ZnCd₃Se₂STe [Pm] was studied in r2SCAN, where its unit cell volume (8 atoms) equals 221.9 Å³.